compound	space group	method	minimum pitch between two waveguides at 1550 nm [nm]
Ga<sub>3</sub>SiCN<sub>3</sub>	Pm	MPB, on r2SCAN with the gap of HSE06	1797